Task: estimate the MACE-MPA-0 (machine-learned potential) result for ordered MnS₀.₂₅Se₀.₇₅ (Cm) (remark: not the ground state; without LO-TO splitting).
Answer: maximum zone-center phonon frequency (no LO-TO splitting) 243 cm-1

Task: estimate the DFT (r2SCAN) result for Na₄B₂O₅ (C2/c).
Answer: electron Fröhlich parameter α_e 3.08, polaronic binding energy of a conduction electron 182 meV, effective mass of the electron polaron 1.0 m_e, Fröhlich electron-phonon coupling parameter for holes 16.9 and mean polar LO phonon energy 57 meV

Task: estimate the DFT (r2SCAN) result for Sr4Bi6O19 (I23).
Answer: max. EO coefficient r_ij 0.71 pm/V, maximum n³r 6.65 pm/V, maximum electro-optic figure of merit n³r/ε (ε along the field) 0.47 pm/V and refractive index n 2.113

Task: estimate the DFT (r2SCAN) result for Ti₃AlC₄ (Pm3̄m).
Answer: mean Bader atomic volume of titanium 7.7 Å³, mean Bader atomic volume of aluminum 3.8 Å³ and mean Bader atomic volume of carbon 13.3 Å³

Task: estimate the r2SCAN + spin-orbit coupling result for electron carriers in Ba₃In₂WO₉ (P3̄m1).
Answer: Seebeck coefficient (1e+18 cm⁻³ doping, 300 K) -767 μV/K, Seebeck coefficient (1e+19 cm⁻³ doping, 300 K) -568 μV/K, Seebeck coefficient (1e+20 cm⁻³ doping, 300 K) -370 μV/K and Seebeck coefficient (1e+21 cm⁻³ doping, 300 K) -171 μV/K

Q: What does DFT (r2SCAN) give for TlPuO (P4/nmm)?
A: The mean net atomic charge of Tl from Bader analysis is -0.49 e, the mean net atomic charge of Pu from Bader analysis is 1.82 e and the mean net atomic charge of O from Bader analysis is -1.33 e.

Task: estimate the MACE-MPA-0 (machine-learned potential) result for Ti₂GaC (R3m).
Answer: min. optical phonon freq. at Γ (imag. as negative) 108.5 cm-1

Task: estimate the DFT (r2SCAN) result for CsLaRh₄Si₄ (P4/mmm).
Answer: bulk modulus B_0 65 GPa

Q: What does DFT (r2SCAN) give for LaPt₄Zn₂Al (R3̄m)?
A: The real part of the dielectric constant at a wavelength of 633 nm is -10 and the dielectric loss factor ε″ at 633 nm wavelength is 19.

Q: What does Boltzmann equation in PET-MAD, on a structure that the potential relaxed and DFT didn't give for AgCu₃O₂ (R3̄m) (temperature: 300)?
A: The proportion of lattice thermal conductivity due to interband phonon tunnelling at 300 K (Boltzmann transport, machine-learned interatomic potential) is 6.11 %, the four-phonon scattering fraction for heat-carrying phonons at 300 K (BTE, MLIP) is 17.7 %, the phonon mean free path at which the normalized cumulative κ_L reaches 0.5 (BTE with an MLFF, T = 300 K) is 6.7 nm, the aa component of the lattice thermal conductivity tensor at 300 K (phonon Boltzmann equation, ML interatomic potential) is 2.55 W m-1 K-1, the κ_ph,b (300 K, MLIP + BTE) is 2.55 W m-1 K-1 and the lattice thermal conductivity along the c axis at 300 K (BTE, MLIP) is 3.38 W m-1 K-1.

Task: estimate the DFT (r2SCAN) result for La₅As₂O₁₀Br (C2/m).
Answer: energy above hull (E_hull) 0.0 meV per atom, crystal binding energy relative to isolated atoms 6.15 eV per atom and ρ 5.88 g/cc

Q: What does DFT (r2SCAN) give for Ga₄O₃ (Pca2₁)?
A: The magnetization M is 0.00 μ_B/atom.

Task: estimate the r2SCAN+U result for CaMn₇O₁₂ (Im3̄).
Answer: mean Ca on-site force constant 71 N/m, mean Mn on-site force constant 307 N/m and mean O on-site force constant 165 N/m

Q: What does r2SCAN+rVV10 give for Zr₂Te₃ (R3̄)?
A: The imaginary part of the interband dielectric function at 3 eV is 9.1 and the imaginary part of the interband dielectric function at 5 eV is 10.

Q: What does r2SCAN+rVV10 give for CsBaNbO₄ (P2₁/m)?
A: The Ba NQCC (absolute value) is 38.0 MHz, the highest NQR transition frequency for Ba is 19.6 MHz, the niobium electric field gradient (V_zz) is -8.23 ×10²¹ V/m², the Nb quadrupolar asymmetry parameter η_Q is 0.03, the Nb NQCC (absolute value) is 63.7 MHz and the highest NQR transition frequency for Nb is 10.6 MHz.

Task: estimate the hybrid DFT (HSE06) result for the boron–boron complex (B_{Si}–B_{Si}) in diamond cubic elemental silicon (Fd3̄m).
Answer: binding energy E_b (B_{Si}⁻ + B_{Si}⁻ + 2 h⁺ -> (B_{Si}–B_{Si})⁰, energy cost of separating the pair) -0.51 eV and binding energy E_b (B_{Si}⁻ + B_{Si}⁻ -> (B_{Si}–B_{Si})²⁻, energy cost of separating the pair) -1.06 eV

Task: estimate the HSE06 + spin-orbit coupling result for electrons in SrGaPO (P63mc).
Answer: Seebeck coefficient (1e+18 cm⁻³ doping, 900 K) -680 μV/K, Seebeck coefficient (1e+19 cm⁻³ doping, 900 K) -482 μV/K, Seebeck coefficient (1e+20 cm⁻³ doping, 900 K) -288 μV/K and Seebeck coefficient (1e+21 cm⁻³ doping, 900 K) -115 μV/K

Task: estimate the r2SCAN+U result for tavorite LVPF.
Answer: magnetization M 0.25 μ_B/atom

Q: What does DFT (r2SCAN) give for BaMg₂Zn₂ (I4/mmm)?
A: The Ba 5p orbital occupancy per atom is 6.0, the DOS-weighted average of E − E_F over occupied Ba 5p states is -13.73 eV, the Zn 3d orbital occupancy per atom is 10 and the DOS-weighted average of E − E_F over occupied Zn 3d states is -7.31 eV.

Task: estimate the r2SCAN+rVV10 result for Ge₂₄Se₆₅Te₁₁ glass (remark: a learned potential made the glass).
Answer: mass density 4.34 g/cc

Task: estimate the r2SCAN+rVV10 result for SrCaMgBr6 (P-31c).
Answer: energy above hull (E_hull) 31 meV per atom, crystal binding energy relative to isolated atoms 3.76 eV per atom and ρ 3.68 g/cc

Q: What does r2SCAN+U give for FeAs₂O₆ (C2/m)?
A: The rms displacement of Fe along the a axis at 298 K is 0.075 Å, the root-mean-square displacement of iron atoms along b at 298 K is 0.074 Å, the rms displacement of Fe along c at 298 K is 0.071 Å, the rms displacement of As along the a axis at 298 K is 0.052 Å, the root-mean-square displacement of arsenic atoms along b at 298 K is 0.052 Å and the rms displacement of As along c at 298 K is 0.065 Å.

Task: estimate the DFT (r2SCAN) result for NiRhIrPd (P4mm) (remark: metallic, and in good metals electrons carry most of the heat).
Answer: B/G 1.98, longitudinal sound velocity 5.35 km/s, transverse sound velocity 2.94 km/s, average sound velocity 3.28 km/s, Debye temperature 411 K and minimum phonon thermal conductivity 1.1 W m-1 K-1

Task: estimate the r2SCAN+rVV10 with HSE06 band edges result for an arsenic-on-indium antisite (As_{In}) in In₂AlAs₃ (I4̄m2) (in the growth regime where the defect forms most readily).
Answer: charge-state +2 formation energy (E_F at the VB maximum) 0.61 eV, charge-state +1 formation energy (E_F at the VB maximum) 0.72 eV, charge-state 0 formation energy (E_F at the VB maximum) 1.24 eV and charge-state -1 formation energy (E_F at the VB maximum) 2.77 eV